DFT results

r2SCAN+DMFT at 600 K with J = 1.2 eV and a fixed double counting, paramagnetic, with an assumed rate for phonons run on MnRu3 (space group P63/mmc), j: 1.2, double counting: fixed, bands: r2scan, kelvin: 600 finished: ρ (paramagnetic, DMFT, T = 600 K) = 50 μΩ·cm, paramagnetic DMFT Seebeck coefficient at 600 K = -0.5 μV K⁻¹